With an estimate of Eu²⁺'s light (r2SCAN+U ΔSCF and a learned potential's force constants, scaled to measurement), we obtain for CaMgSiS4 in #62 an estimated E_em(Eu²⁺, 5d → 4f) of 2.14 eV. Calculations on KLiSiF6 in #216 with an estimate of Eu²⁺'s light (r2SCAN+U ΔSCF and a learned potential's force constants, scaled to measurement) yield an estimated E_em(Eu²⁺, 5d → 4f) of 3.87 eV.